Calculated properties

Li2PdCuH6 (Fm-3m, No. 225) by PBEsol -> cell volume V 315.6 Å³, number of atoms in the cell 40
Y2AlInI8 (P-1, No. 2) by r²SCAN+rVV10 -> volume of the conventional unit cell 496.6 Å³, number of atoms in the cell 12
Sc3RuSi3 (Pnma, No. 62) by r²SCAN -> cell volume 479.1 Å³, number of atoms in the cell 28, volume per atom 17.11 Å³
InGa4P5 (I-4m2, No. 119) by GFN1-xTB (tight binding) -> unit cell volume 459.5 Å³, number of formula units Z 2
PtAg3 (Pm-3m, No. 221) by r²SCAN -> unit-cell volume (Z = 1) 66.49 Å³
K2BrI (R-3m, No. 166) by optB88-vdW -> unit-cell volume (hexagonal axes) 474.2 Å³, number of formula units Z 3
Sn4SSeTe2 (P-1, No. 2) by PBEsol -> volume of the conventional unit cell (8 atoms) 222.7 Å³, volume per atom 27.84 Å³
hexagonal InGaO3 (P6_3/mmc, No. 194) by PBEsol -> unit-cell volume (Z = 2) 115.5 Å³